Computed values

Within r²SCAN+U, V₂OF₅ (space group P1) (at T = 600 K) is found to have a lattice thermal conductivity (a) of 3.0 W/(m K), a lattice thermal conductivity (b) of 3.1 W/(m K) and a lattice thermal conductivity (c) of 3.6 W/(m K). Ba2In4Sn3Ge (space group P-4m2) was studied in r²SCAN, where its mean Bader basin volume (Ba) equals 30.4 Å³, its mean Bader basin volume (In) equals 28.2 Å³, its mean Bader basin volume (Sn) equals 34.1 Å³ and its mean Bader basin volume (Ge) equals 30.1 Å³. full-Heusler Fe₂TaAl was studied in r²SCAN, where its calculated least direct gap with spin-orbit coupling equals 0.72 eV. A Ge-on-Te antisite defect in Ga₂GeTe (space group I-42d) was studied in r²SCAN+rVV10 with HSE06 band edges (remark: further charges may be stable), where its transition level above valence band (-1/-2) equals 0.13 eV and its transition level below conduction band (-1/-2) equals 1.00 eV. Within PBE0, 2H-YCuO₂ (-0.8% isotropic strain within the (10-10) plane) is found to have a calculated smallest direct gap of 4.833 eV. Within HSE, a (211) slab of Sr₂B₂O₅ (space group P2₁/c) (top layer 2 O, then 2 O and Sr₂B₂O₂, from the bulk band edges) is found to have a surface electron affinity of 0.5 eV. Within HSE, Ta₂Mo (space group Cmcm) is found to have a formation energy of -0.2 eV per atom. Ba4RhAuCl2 (space group P2/m) was studied in r²SCAN+rVV10, where its formation energy equals -1.4 eV per atom. The Sc 2p3/2 core level of Sc₃Se₃S (space group I4₁32) was studied in HSE, where its binding energy from the Fermi level equals 398.36 eV. A (0001) slab of Sb₄AsTe₇ (space group P-3m1) was studied in r²SCAN+rVV10, where its surface energy equals 0.2 J/m². Within r²SCAN, NiRhP (space group P4/nmm) is found to have a permittivity at 633 nm (ε1) of 8.6 and a permittivity at 633 nm (ε2) of 20. Within SevenNet-0 (machine-learned potential), MgIn₂Se₂Te₂ (space group C2) is found to have a lowest optical phonon at the zone centre (negative if imaginary) of 51.89 cm⁻¹. Within r²SCAN, ZrNiCu (space group Cmcm) is found to have a field gradient Vzz (Zr) of -3.05 ×10²¹ V/m², a field gradient's asymmetry (Zr) of 0.63, a quadrupole coupling size (Zr) of 13.0 MHz, a highest NQR line (Zr) of 3.66 MHz, a field gradient Vzz (Ni) of 2.61 ×10²¹ V/m² and a field gradient's asymmetry (Ni) of 0.60. Holes in InGeO₃ (space group P-31m) was studied in r²SCAN+SOC, where its highest power factor over relaxation time (with a coefficient of at least 100 microvolt per K, 300 K) equals 12 ×10¹⁰ W/(m K² s). Within r²SCAN shifted to the HSE06 gap, BaWN₃ (space group P2₁/c) is found to have a refractive index at long wavelengths of 2.69, an electronic permittivity of 7.25, a refractive index at 589 nm of 3.18, a birefringence at long wavelengths of 0.469, a birefringence at 589 nm of 1.179 and an onset of direct absorption at 1 per μm of 2.35 eV. Within r²SCAN+rVV10, Bi₃SbS₆ (space group Pc) is found to have a formation energy of -0.4 eV per atom.